DFT results

Compound; Symmetry; Functional; Result
rock-salt barium monoxide; -; DFT-HSE06; total spin moment 0.00 μB per formula unit
Mg1 Ru1 Sc1 Zr1; P4mm; DFT-r2SCAN; net moment 0.00 μB/formula unit
Cu2 Li3 Na1 Sn2; P4̄m2; DFT-r2SCAN; magnetic moment per formula unit 0.00 μB
Cr2 K1 Te2; I4/mmm; DFT-PBE; total magnetic moment 0.00 μB per formula unit